Simulation summary

According to r2SCAN+rVV10, Sn4TeSe3 (Pm) has a bulk modulus of 29 GPa. According to r²SCAN, SrPd2Cu3 (P6/mmm) has a bulk modulus of 106 GPa.